Simulation summary

PbSi5 (C2/m) (-1.2% biaxial strain in the (001) plane) was studied in DFT (r2SCAN), where its distance from lead to the furthest atom in its first coordination sphere equals 2.644 Å and its out-of-plane strain normal to (001) equals 0.625 %.